| crystal | space group | case | functional | remark | result |
|---|---|---|---|---|---|
| PbPdIO6 | C2 | - | r²SCAN | - | E_hull 32 meV atom⁻¹; crystal binding energy relative to isolated atoms 3.39 eV per atom; crystallographic density Dx 6.82 g/cm^3; formation energy with SOC -0.536 eV per atom |
| C10H4N2S2 | P-1 | under biaxial strain of -1% in the (010) plane | r²SCAN+D3(BJ) | - | calculated band gap Eg 1.81 eV |
| HfTa5C4 | C2/m | - | r²SCAN | - | real part of the relative permittivity at 633 nm 4.3; ε″(633 nm) 19 |
| LaCoGeN | P4/nmm | (1 0 0) slab, 7.6 Å thin film | r²SCAN | - | specific surface energy 1.54 J m⁻² |
| MgCu2SnSSe3 | Cm | - | SOGGA11-X | - | calculated band gap Eg 3.08 eV |
| FrMo3O8 | P-3m1 | - | r²SCAN+U | - | hole effective mass in the ab plane 1.9 m_e |
| Ba5Nb4O15 | P-3m1 | holes | HSE06 + SOC | - | maximum PF/τ at 300 K 15 ×10¹⁰ W/(m K² s); maximum PF/τ at 600 K 23 ×10¹⁰ W/(m K² s); maximum PF/τ at 900 K 25 ×10¹⁰ W/(m K² s) |
| VPd5 | Cmmm | double counting: fixed, bands: r2scan, kelvin: 600 | r²SCAN+DMFT at 600 K with a fixed double counting | - | relative DMFT spectral weight of the magnetic ions at the poorer gap edge (taken as 0 for no gap or a gap set by a wide band) 0.00 % |
| Ba3SnO4 | Amm2 | - | SCAN | - | strong-absorption edge at α = 10 × 10⁴ cm⁻¹ 2.995 eV; R at 589 nm 16.48 %; RI at 589 nm 2.367; k at 589 nm 0.000; RI at 193 nm 2.059; k at 193 nm 0.911 |
| YTaFe2 | P4/mmm | - | r²SCAN + SOC | - | spin magnetization μ₀M 0.60 T |
| HfVMoGa4 | I-4m2 | - | PET-OMAD-S (machine-learned potential) | - | isotropic shear modulus μ (Hill approximation) 85.22 GPa; VRH Young's modulus 213.6 GPa; elastic stiffness constant C11 249.3 GPa; elastic stiffness constant C12 118.8 GPa; elastic stiffness constant C13 75.54 GPa; elastic stiffness constant C33 261.5 GPa |
| Ca2Cr2O5 | Ima2 | - | r²SCAN+U and HSE06 | - | maximum longitudinal piezoelectric coefficient e33* 0.39 C/m2; largest longitudinal piezoelectric modulus d 2.8 pC/N; max. shear d coefficient 5.5 pC/N; unsigned hydrostatic piezo coefficient dh 1.1 pC/N; largest longitudinal open-circuit electric field per unit uniaxial stress 20.5 mV m/N; highest electromechanical coupling constant K² (thickness mode) 0.6 % |
| Pb8Zr5Ti3O24 | Pm | lithium substituting for lead | the study of a defect (r²SCAN, against HSE06's band edges) | - | defect formation energy (DFE) with EF at the center of the band gap, under defect-favoring growth conditions 0.47 eV |
| In2GeSe4 | C2/m | - | GW (G₀W₀@HSE06) | - | calculated direct band gap 1.10 eV; Z factor at the valence band edge 0.78; Z_CBM 0.79; calculated band gap with SOC 0.74 eV; calculated direct gap Eg,dir with spin-orbit coupling included 1.09 eV |
| amorphous O66.67Zr33.33 | - | phosphorus substituting for zirconium, site average | r²SCAN | the same calculation in HSE06 failed its lab check; a learned potential made the glass | (+/0) donor level above the valence band 3.68 eV; (0/−) acceptor level above the valence band 2.29 eV; (+/−) transition level above the valence band 2.98 eV |
| Th4N4Cl3F | Cm | - | SCAN+rVV10 | doubtful: it includes the strain energy of another functional's geometry | enthalpy of mixing ΔH_mix from the R-3m end members ThNF and ThNCl 30.16 meV atom⁻¹ |